Computed values

According to MACE-MPA-0+D3(BJ) (machine-learned potential), PtSn3S5Se3 (space group Pm) has a conventional cell volume (12 atoms) of 269.9 Å³.